DFT results

Compound	Symmetry	Theory	Remark	Result
La3Y3Zn3AlIn2	Imm2	r2SCAN	-	volume of the conventional unit cell (Z = 2) 634.8 Å³
Cd3HgTe4	P-43m	MACE-MPA-0 (machine-learned potential)	-	cell volume V 294.9 Å³; number of formula units Z 1; volume per atom 36.86 Å³
CuRh2O4	Fd-3m	LDA	doubtful	volume of the conventional unit cell 590.7 Å³; number of atoms in the cell 56
Sc2PdGa3	P3m1	OFR2	-	unit cell volume 106.0 Å³; number of atoms in the cell 6
Al8C2S5O3	P1	HSE06	-	cell volume V (18 atoms) 291.6 Å³
ZrTiCo2P2	P-4m2	PET-OMat-S+D3(BJ) (machine-learned potential)	-	cell volume 83.84 Å³; number of formula units Z 1
CaZrNi10	Pmmm	r2SCAN	-	volume of the unit cell (12 atoms) 155.0 Å³
SbS2	C2/m	PET-OMat-S+D3(BJ) (machine-learned potential)	-	volume of the unit cell 544.3 Å³; number of atoms in the cell 24; volume per atom 22.68 Å³